DFT results

With r²SCAN, we obtain for La3Ti4O12 (Pmm2) a cell volume per atom of 12.4 Å3/atom.

Calculations on super-Cmcm InSb with PBEsol + SOC yield an intraband plasma frequency Ω$_{p}$ of 5.8 eV, a v$_{F}$,rms of 1.00 ×10⁶ m/s, a logarithmic average phonon frequency ω$_{log}$ of 7.5 meV, an α²F(ω)/ω-weighted RMS phonon energy of 9.7 meV, an EPC constant λ × second moment of the phonon energy ⟨ω²⟩ of 58 meV² and a phonon energy at which the cumulative electron-phonon coupling λ(ω) reaches half its total of 7.8 meV.

Calculations on triclinic C$_{4}$H$_{6}$Cl$_{2}$N$_{2}$OV (P$\bar{1}$, triclinic) with r2SCAN+rVV10 yield a bulk modulus of 11 GPa.

With r²SCAN, we obtain for CaHfN2 (R-3m) a cell volume per atom of 13.0 Å3/atom.

With r²SCAN, we obtain for triclinic Ca$_{2}$Ge(PO$_{4}$)$_{2}$·2H$_{2}$O (P$\bar{1}$, triclinic) an effective mass of holes at 7° to the a-axis of 0.90 m_e and an effective hole mass at 8 degrees from the direction perpendicular to the a–c plane of 4.7 m_e.

Calculations on tetragonal Rb$_{2}$TeI$_{6}$ (P4/mnc, tetragonal) with r2SCAN+rVV10 and r2SCAN yield a frequency ω of the strongest infrared-active mode of 156 cm^-1, an absolute infrared intensity of the most intense band of 546 km/mol, a sum of IR intensities of 935 km/mol and a highest polar longitudinal optical phonon frequency of 177 cm^-1.

With r²SCAN, we obtain for monoclinic Y$_{2}$Sc$_{4}$Ni$_{3}$C$_{3}$ (C2/c, monoclinic) a cell volume per atom of 15.8 Å3/atom.

With HSE, we obtain for rhombohedral NaBa$_{3}$SbO$_{6}$ (R$\bar{3}$c, rhombohedral) an electronic contribution to the dielectric constant of 3.50, a refractive index n of 1.87, a birefringence of 0.045, a reflectivity below the band gap of 0.092 and an electronic part of the polarisability (α$_{el}$) of 19.8 Å³ per formula unit.

With r²SCAN, we obtain for tetragonal CeCoGa$_{5}$ (P4/mmm, tetragonal) a 4s orbital population per Ga atom (occupied states) of 1.1, a band center ε_4s − E$_{F}$ of occupied Ga states of -6.18 eV, a 4p orbital population per Ga atom (occupied states) of 1.9 and a band center ε_4p − E$_{F}$ of occupied Ga states of -3.22 eV.

With HSE, we obtain for orthorhombic MoPtAl (Cmmm, orthorhombic) (remark: without LO-TO splitting) a highest-frequency Γ mode without LO–TO splitting of 330 cm^-1.

With r²SCAN, we obtain for monoclinic Ca$_{2}$BiInO$_{6}$ (P2$_{1}$/c, monoclinic) (temperature: 300 K) a median mean free path of heat-carrying phonons of 29 nm, a κ-weighted median phonon speed of 3.0 km s⁻¹ and a median heat-carrier lifetime of 7.6 ps.

With SCAN, we obtain for tetragonal Li$_{2}$PbCrO$_{4}$ (I$\bar{4}$2m, tetragonal) a calculated energy band gap of 0.80 eV.

With r2SCAN+rVV10, we obtain for Pm-3m CuAu3(110) on Pbam Bi2Al4O9(010) (remark: this method failed a lab check: work of separation) an interfacial work of separation of 0.57 J m⁻².

With r2SCAN with HSE06 band edges, we obtain for samarium incorporated on the copper sublattice in tetragonal Cu$_{3}$Ga$_{3}$SiSe$_{8}$ (P$\bar{4}$, tetragonal) (1a position with (x, y, z) = (0, 0, 0)) (remark: further charges may be stable; 4f levels left out) an ε(2+/0) − E$_{v}$ of 1.56 eV and an E$_{c}$ − ε(2+/0) of 0.42 eV.

Calculations on monoclinic C$_{6}$H$_{8}$N$_{2}$S$_{4}$ (P2$_{1}$/c, monoclinic) with r2SCAN+rVV10 yield a ΔE$_{f}$ of 0.03 eV per atom.

With r²SCAN, we obtain for Ba2Ca2Zn (I4/mmm) an ε$_{2}$ at 0.5 eV excluding the intraband (Drude) term of 43, an ε$_{2}$ at 0.75 eV excluding the intraband (Drude) term of 37, an ε$_{2}$ at 1 eV excluding the intraband (Drude) term of 31, an ε$_{2}$ at 1.25 eV excluding the intraband (Drude) term of 22, an ε$_{2}$ at 1.5 eV excluding the intraband (Drude) term of 13 and an ε$_{2}$ at 2 eV excluding the intraband (Drude) term of 6.4.